Compound	Space group	Method	Result
monoclinic CaSb4Y3	P2/c	r2SCAN+rVV10	principal component of the electric field gradient at the calcium site 0.02 ×10²¹ V/m²
tetragonal BaCuPdSn2	I-4m2	r2SCAN	principal component of the electric field gradient at the barium site -1.91 ×10²¹ V/m²; asymmetry parameter of the electric field gradient at Ba 0.00; absolute value of the nuclear quadrupole coupling constant of barium 10.9 MHz; highest-frequency Ba NQR line 5.46 MHz; principal component of the electric field gradient at the palladium site 2.33 ×10²¹ V/m²; asymmetry parameter of the electric field gradient at Pd 0.00
monoclinic C2H12F5N6Sb	C2/m	r2SCAN+rVV10	principal component of the electric field gradient at the antimony site -35.5 ×10²¹ V/m²; asymmetry parameter of the electric field gradient at Sb 0.04; absolute value of the nuclear quadrupole coupling constant of antimony 466 MHz; highest-frequency Sb NQR line 140 MHz
WMo2Se2S4	P3m1	r2SCAN+rVV10	principal component of the electric field gradient at the tungsten site -14.0 ×10²¹ V/m²; asymmetry parameter of the electric field gradient at W 0.00
monoclinic C2OSe3Y6	C2/m	r2SCAN	principal component of the electric field gradient at the carbon site -0.18 ×10²¹ V/m²; asymmetry parameter of the electric field gradient at C 0.46; principal component of the electric field gradient at the oxygen site 0.83 ×10²¹ V/m²; asymmetry parameter of the electric field gradient at O 0.60; absolute value of the nuclear quadrupole coupling constant of oxygen 0.515 MHz; highest-frequency O NQR line 0.146 MHz
Ca2Ag	C2/m	r2SCAN	principal component of the electric field gradient at the silver site 4.27 ×10²¹ V/m²; asymmetry parameter of the electric field gradient at Ag 0.52
Ba7SnBi2O2	I4/mmm	r2SCAN+rVV10	principal component of the electric field gradient at the tin site -0.64 ×10²¹ V/m²; asymmetry parameter of the electric field gradient at Sn 0.00; principal component of the electric field gradient at the bismuth site -12.7 ×10²¹ V/m²; asymmetry parameter of the electric field gradient at Bi 0.00; absolute value of the nuclear quadrupole coupling constant of bismuth 129 MHz; highest-frequency Bi NQR line 21.6 MHz
Sc2Sb	I4/mmm	r2SCAN	principal component of the electric field gradient at the antimony site -0.79 ×10²¹ V/m²; asymmetry parameter of the electric field gradient at Sb 0.00; absolute value of the nuclear quadrupole coupling constant of antimony 10.4 MHz; highest-frequency Sb NQR line 3.12 MHz